Computed values

compound; case; theory; valence band maximum below the vacuum level [eV]
GaSe; sheet, two layers, parallel, Se over Se; MVS; 6.17